ZrCo2In [Immm]
functional: r2SCAN+rVV10
remark: another spin order may be lower
total magnetic moment: 1.16 μB/formula unit

CaAg2GeS4 [#23]
functional: r²SCAN
total magnetic moment: 0.00 μB/formula unit

(OF2)(SF6) [#1]
functional: HSE06+D3
total magnetic moment: 0.00 μB/formula unit

Hf3Ta2Si3C [#193]
functional: r²SCAN
total magnetic moment: 0.00 μB/formula unit